Calculated properties

Crystal  Symmetry  Functional  Result
hexagonal ordered Hg₀.₅Zn₀.₅  P6̄m2  PBEsol  cell volume V (2 atoms) 38.05 Å³
orthorhombic Zn₂HgSe₃  Imm2  RPBE  cell volume V (Z = 2) 329.8 Å³; volume per atom 27.48 Å³
tetragonal Pb₂Rh  I4/mcm  HSE06  cell volume V (Z = 4) 261.6 Å³
monoclinic Al₅GaP₆  Cm  GFN1-xTB (tight binding)  cell volume V (Z = 2) 518.5 Å³